DFT results

Formula	Symmetry	Case	Method	Remark	Result
PuWC2	Pnma	-	DFT (r2SCAN)	-	occupation n_6d per Pu atom 2.4; occupation n_5f per Pu atom 5.1; occupied Pu 5f band center relative to the Fermi level -1.47 eV; occupation n_5d per W atom 4.5; occupation n_2p per C atom 3.1; occupied C 2p band center relative to the Fermi level -3.70 eV
Ag2TeS3	Cc	Ag-on-Te antisite defect (AgTe), growth conditions giving the lowest defect formation energy	r²SCAN with HSE06 band edges	-	formation energy E_f of the defect with charge 0 for a Fermi level at the top of the valence band 1.56 eV; formation energy E_f of the defect with charge -1 for a Fermi level at the top of the valence band 2.69 eV; formation energy E_f of the defect with charge -2 for a Fermi level at the top of the valence band 4.04 eV
TlAgSnF6	P312	-	DFT (r2SCAN)	has imaginary modes	highest phonon frequency ω_max 570 cm-1; frequency of the highest longitudinal optical (LO) mode at the Γ point 570 cm-1
TiCoCu	Cmcm	-	r²SCAN + SOC	-	orbital magnetic moment of titanium with spins along the a axis -0.008 Bohr magnetons; local orbital moment on Ti for spin quantisation along the c axis -0.006 Bohr magnetons
Ba4SrTe5	R-3m	-	r²SCAN+rVV10	-	vibrational Helmholtz free energy at 50 K 14 meV/atom; vibrational Helmholtz free energy at 100 K 5 meV/atom; vibrational Helmholtz free energy at 200 K -27 meV/atom; vibrational Helmholtz free energy at 298 K -72 meV/atom; vibrational Helmholtz free energy at 600 K -255 meV/atom; vibrational Helmholtz free energy at 1000 K -557 meV/atom
2H-LiNbS2	-	temp. 300 K	DFT (r2SCAN)	-	phonon frequency at which cumulative κ_lat reaches 50% of the total 132 cm-1; phonon frequency at which cumulative κ_lat reaches 90% of the total 175 cm-1
Sr2Zn2O2TeS	P3m1	-	DFT (r2SCAN)	-	maximum longitudinal piezoelectric stress coefficient 0.51 C/m2; maximum longitudinal piezoelectric strain coefficient 6.9 pC/N; highest shear-mode piezoelectric charge coefficient 13.7 pC/N; magnitude of the hydrostatic piezoelectric coefficient dh 1.6 pC/N; effective g33 along the optimum direction 65.7 mV m/N; largest squared thickness coupling factor 2.4 %
tetragonal In (101) deposited on orthorhombic BaI2 (001), fit 3	-	-	r²SCAN+rVV10	-	shortest film–substrate distance 3.21 Å; interface dipole (ID) 0.177 eV